Simulation summary

Task: estimate the r2SCAN+rVV10 with HSE06 band edges result for a substitutional Se impurity in fibrous red phosphorus (P) (crystallographic site 2i, (x, y, z) = (0.29, 0.37, 0.33)).
Answer: donor level (+/0) above Ev 1.06 eV, donor level (+/0) below Ec 1.29 eV, acceptor level (0/-) above Ev 1.82 eV and acceptor level (0/-) below Ec 0.53 eV

Task: estimate the HSE06 hybrid DFT result for a Sn–vacancy defect pair (Sn(In)–v(Ga)) in monoclinic InGaZnO4 (space group P2/m, monoclinic) (ordered alloy phase).
Answer: double acceptor level (-/2-) above Ev 1.30 eV and double acceptor level (-/2-) below Ec 1.68 eV

Task: estimate the HSE06 hybrid DFT result for Li on the Mg site in monoclinic Mg2HfO4 (space group C2/m, monoclinic) (remark: further charges may be stable).
Answer: acceptor level (0/-) above Ev 0.74 eV and acceptor level (0/-) below Ec 4.75 eV

Q: What does HSE06 hybrid DFT give for Cl on the S site in rhombohedral KPt2S3 (space group R-3m, rhombohedral)?
A: The donor level (+/0) above Ev is 1.13 eV, the donor level (+/0) below Ec is 0.98 eV, the acceptor level (0/-) above Ev is 1.79 eV and the acceptor level (0/-) below Ec is 0.32 eV.

Q: What does PBE0 give for a Si–W defect pair (Si(Hf)–W(Hf)) in ordered Hf0.5Zr0.5O2 (space group Pc, monoclinic) (ordered alloy phase) (remark: some electrons of Si_Hf–W_Hf(-3) may be the host's own)?
A: The transition level (-/3-) above Ev is 5.43 eV.

Task: estimate the HSE06 hybrid DFT result for the H interstitial in tetragonal DyNbO4 (space group I41/a, tetragonal) (remark: further charges may be stable; 4f levels left out).
Answer: transition level (+/-) above Ev 4.14 eV and transition level (+/-) below Ec 1.32 eV

Task: estimate the r2SCAN with HSE06 band edges result for a missing Hf atom in triclinic CeHf3O8 (space group P-1, triclinic) (crystallographic site 2i, (x, y, z) = (0.23, 0.71, 0.99)) (remark: further charges may be stable).
Answer: double donor level (2+/+) above Ev 0.47 eV, double donor level (2+/+) below Ec 3.45 eV, donor level (+/0) above Ev 1.42 eV, donor level (+/0) below Ec 2.50 eV, acceptor level (0/-) above Ev 1.67 eV and acceptor level (0/-) below Ec 2.25 eV

Task: estimate the r2SCAN meta-GGA result for As on Ga's site next to Cu on Ga's site in zinc-blende GaAs (space group F-43m) (remark: at or just beyond a band edge in HSE06).
Answer: double acceptor level (-/2-) above Ev 1.13 eV

Q: What does r2SCAN with HSE06 band edges give for F vacancy in BaHfF6 (space group Cmme) (site 16o at 0.19 0.13 0.75) (remark: further charges may be stable)?
A: The donor level (+/0) above Ev is 8.13 eV, the donor level (+/0) below Ec is 1.40 eV, the acceptor level (0/-) above Ev is 8.42 eV and the acceptor level (0/-) below Ec is 1.11 eV.

Task: estimate the DD-RSH-CAM result for Cl on the O site in tetragonal SrTe3O8 (space group P42/m, tetragonal) (Wyckoff position 8k (0.19, 0.59, 0.19)).
Answer: transition level (+/-) above Ev 3.13 eV and transition level (+/-) below Ec 1.41 eV

Task: estimate the DD-RSH-CAM result for a native O interstitial in CaSiO3-walstromite.
Answer: double acceptor level (-/2-) above Ev 4.99 eV and double acceptor level (-/2-) below Ec 3.88 eV

Q: What does r2SCAN with HSE06 band edges give for Nb on Si's site in ZnSiAsP (space group Cc)?
A: The donor level (+/0) above Ev is 0.57 eV, the donor level (+/0) below Ec is 1.24 eV, the acceptor level (0/-) above Ev is 1.30 eV and the acceptor level (0/-) below Ec is 0.50 eV.

Q: What does r2SCAN with HSE06 band edges give for Er on Pd's site in PdB2O4 (space group I-42d) (site 4a at 0 0 0) (remark: further charges may be stable; 4f levels left out)?
A: The donor level (+/0) above Ev is 2.19 eV and the donor level (+/0) below Ec is 0.74 eV.

Task: estimate the HSE06 hybrid DFT result for F vacancy in CaF2 (space group Pnma) (site 4c at 0.48 0.25 0.84).
Answer: donor level (+/0) above Ev 7.52 eV, donor level (+/0) below Ec 2.50 eV, acceptor level (0/-) above Ev 8.47 eV and acceptor level (0/-) below Ec 1.55 eV

Q: What does HSE06 hybrid DFT give for a N–S defect pair (N(O)–S(O)) in wurtzite ZnO (remark: N_O–S_O can rearrange into a lower defect)?
A: The acceptor level (0/-) above Ev is 1.62 eV and the acceptor level (0/-) below Ec is 0.91 eV.

Q: What does r2SCAN with HSE06 band edges give for the H interstitial in palmierite (K2Pb(SO4)2)?
A: The transition level (+/-) above Ev is 4.17 eV and the transition level (+/-) below Ec is 1.89 eV.

Task: estimate the DD-RSH-CAM result for a missing Br atom in rhombohedral Na3SmBr6 (space group R-3, rhombohedral) (remark: 4f levels left out).
Answer: donor level (+/0) above Ev 5.75 eV, donor level (+/0) below Ec 1.67 eV, acceptor level (0/-) above Ev 6.31 eV and acceptor level (0/-) below Ec 1.12 eV

Q: What does r2SCAN meta-GGA give for a Mg–Si defect pair (Mg(Al)–Si(Al)) in alpha-Al2O3 (remark: some electrons of Mg_Al–Si_Al(-4) may be the host's own)?
A: The transition level (2-/4-) above Ev is 7.36 eV.

Q: What does HSE06 hybrid DFT give for Mo on the vanadium site in monoclinic Zn4V2O9 (space group P21, monoclinic) (Wyckoff position 2a (0.04, 0.7, 0.56)) (remark: further charges may be stable)?
A: The donor level (+/0) above Ev is 3.29 eV and the donor level (+/0) below Ec is 0.71 eV.

Task: estimate the r2SCAN+rVV10 with HSE06 band edges result for a missing Se atom in rhombohedral ordered GeTe0.5Se0.5 (space group R3m, rhombohedral) (remark: further charges may be stable).
Answer: acceptor level (0/-) above Ev 0.01 eV, acceptor level (0/-) below Ec 0.44 eV, double acceptor level (-/2-) above Ev 0.04 eV and double acceptor level (-/2-) below Ec 0.41 eV

Q: What does r2SCAN+rVV10 with HSE06 band edges give for a missing Se atom in tetragonal AgMg2InSe4 (space group I-42m, tetragonal) (remark: further charges may be stable)?
A: The transition level (2+/0) above Ev is 0.78 eV and the transition level (2+/0) below Ec is 1.43 eV.

Q: What does HSE06 hybrid DFT give for O on the Cl site in triclinic C3H4BN2Cl3 (space group P-1, triclinic) (crystallographic site 2i, (x, y, z) = (0.26, 0.25, 0.94))?
A: The donor level (+/0) above Ev is 0.80 eV, the donor level (+/0) below Ec is 4.89 eV, the acceptor level (0/-) above Ev is 1.37 eV and the acceptor level (0/-) below Ec is 4.32 eV.

Q: What does r2SCAN with HSE06 band edges give for Br on the Se site in monoclinic Cu2TiSe3 (space group C2/m, monoclinic) (crystallographic site 4i, (x, y, z) = (0.09, 0, 0.84)) (remark: further charges may be stable)?
A: The donor level (+/0) above Ev is 0.74 eV and the donor level (+/0) below Ec is 0.10 eV.

Task: estimate the r2SCAN with HSE06 band edges result for a native O interstitial in monoclinic Ca5ZnO6 (space group C2/m, monoclinic).
Answer: donor level (+/0) above Ev 1.02 eV, donor level (+/0) below Ec 4.12 eV, acceptor level (0/-) above Ev 3.05 eV, acceptor level (0/-) below Ec 2.10 eV, double acceptor level (-/2-) above Ev 3.21 eV and double acceptor level (-/2-) below Ec 1.94 eV

Task: estimate the HSE06 hybrid DFT result for Sn on the Sc site in amorphous O-Sc (40 at.% Sc, balance O) (site average) (remark: this method failed its lab check; a learned potential made the glass).
Answer: donor level (+/0) above Ev 4.26 eV, donor level (+/0) below Ec 1.23 eV, acceptor level (0/-) above Ev 3.14 eV, acceptor level (0/-) below Ec 2.34 eV, transition level (+/-) above Ev 3.70 eV and transition level (+/-) below Ec 1.79 eV

Q: What does PBE0 give for F on O's site next to a vacancy of Hf in monoclinic HfO2 (space group P21/c) (remark: the host may rearrange around F_O–v_Hf(+1); the host may rearrange around F_O–v_Hf(0))?
A: The donor level (+/0) above Ev is 1.50 eV.

Task: estimate the HSE06 hybrid DFT result for O vacancy in BaLa2In2O7 (space group P42/mnm) (site 8j at 0.31 0.31 0.29) (remark: further charges may be stable).
Answer: double donor level (2+/+) above Ev 2.88 eV, double donor level (2+/+) below Ec 1.20 eV, donor level (+/0) above Ev 3.33 eV and donor level (+/0) below Ec 0.76 eV

Q: What does r2SCAN with HSE06 band edges give for Cu on Li's site in Li2CN2 (space group I4/mmm)?
A: The donor level (+/0) above Ev is 1.87 eV and the donor level (+/0) below Ec is 3.02 eV.

Q: What does HSE06 hybrid DFT give for a Te antisite on the Cd site in monoclinic Mg2CdTe3 (space group Cc, monoclinic) (remark: further charges may be stable)?
A: The double donor level (2+/+) above Ev is 0.34 eV, the double donor level (2+/+) below Ec is 2.37 eV, the donor level (+/0) above Ev is 0.71 eV, the donor level (+/0) below Ec is 2.00 eV, the transition level (0/2-) above Ev is 1.87 eV and the transition level (0/2-) below Ec is 0.84 eV.

Q: What does r2SCAN+rVV10 with HSE06 band edges give for the H interstitial in cubic ordered Ga0.875Al0.125Sb (space group F-43m, cubic)?
A: The transition level (+/-) above Ev is 0.32 eV and the transition level (+/-) below Ec is 0.61 eV.

Task: estimate the HSE06 hybrid DFT result for interstitial Ca in amorphous Si3N4 (mean over sites) (remark: this method failed its lab check in oxides; a learned potential made the glass; the carrier often lies away from the defect).
Answer: double donor level (2+/+) above Ev 2.34 eV, double donor level (2+/+) below Ec 1.87 eV, donor level (+/0) above Ev 2.22 eV, donor level (+/0) below Ec 1.99 eV, transition level (2+/0) above Ev 2.28 eV and transition level (2+/0) below Ec 1.93 eV

Q: What does HSE06 hybrid DFT give for a native Sb interstitial in monoclinic LaSbO4 (space group P21/c, monoclinic) (remark: further charges may be stable)?
A: The transition level (5+/3+) above Ev is 1.84 eV, the transition level (5+/3+) below Ec is 3.12 eV, the transition level (3+/+) above Ev is 3.67 eV and the transition level (3+/+) below Ec is 1.29 eV.